Task: estimate the DFT-PBEsol result for FeCoNi2 in P4/mmm.
Answer: lowest optical phonon at the zone centre (negative if imaginary) 202.3 cm⁻¹

Task: estimate the r2SCAN+rVV10 result for AgGeF6 in P-1.
Answer: density 4.92 g/cm³, energy above competing phases -63 meV/atom and cohesive energy 3.75 eV/atom

Task: estimate the PET-OMat-S (machine-learned potential) result for WRuCu2 in Amm2 (remark: without LO-TO splitting).
Answer: highest zone-center phonon frequency 251 cm-1

Q: What does r2SCAN+rVV10 give for a BiBrTe/BiOBr heterobilayer?
A: The binding energy is 10.84 meV/Å², the spacing is 3.58 Å and the interface dipole is 0.04 eV.

Task: estimate the r2SCAN+rVV10 result for TlRhO2 in P2_1/m.
Answer: energy above hull 15 meV/atom, cohesive energy 4.30 eV/atom, density 9.44 g/cm³ and formation energy with spin-orbit coupling -0.807 eV/atom

Q: What does r2SCAN+U shifted to the HSE06 gap give for SrNiP2O7 in P21/c?
A: The refractive index at long wavelengths is 1.66, the electronic permittivity is 2.74, the refractive index at 589 nm is 1.67, the birefringence at long wavelengths is 0.009, the birefringence at 589 nm is 0.009 and the Abbe number is 67.

Task: estimate the r2SCAN+rVV10 result for SrFeSi in P4/nmm.
Answer: plasma frequency 1.35 eV, rms Fermi velocity 2.18 ×10⁵ m/s, resistivity times mean free path 61.5 ×10⁻¹⁶ Ω m², lowest plasma frequency 1.18 eV, highest plasma frequency 1.43 eV and resistivity times mean free path along best axis 55.2 ×10⁻¹⁶ Ω m²

Q: What does DFT-HSE06 give for Sc6O in P-31m?
A: The density of states within about 0.2 eV of the Fermi level is 1.079 states/eV per atom.

Q: What does DFT (LDA) give for Pd3AgCu2 in P4/mmm?
A: The volume is 13.5 Å³/atom.

Task: estimate the DFT-r2SCAN result for YbPt2Si in Pnma.
Answer: formation energy -1.14 eV/atom

Task: estimate the DFT-r2SCAN result for Li4Nb4SO7 in Cm (+2.25% biaxial strain in the (001) plane) (remark: doubtful).
Answer: mean electron effective mass 1.33 m_e

Task: estimate the DFT-r2SCAN result for ScRuSbO6 in P4_2nm.
Answer: quadrupole coupling size (Ru) 198 MHz, highest NQR line (Ru) 59.0 MHz, field gradient Vzz (Sb) 6.53 ×10²¹ V/m², field gradient's asymmetry (Sb) 0.19, quadrupole coupling size (Sb) 85.8 MHz and highest NQR line (Sb) 25.6 MHz